Task: estimate the PBEsol+DMFT result for WMoN [No. 59].
Answer: Sommerfeld coefficient γ 2.421 mJ/(mol K²)

Task: estimate the PBEsol+DMFT result for Al15AgNi2Co3 [No. 8].
Answer: Sommerfeld coefficient γ 35.34 mJ/(mol K²)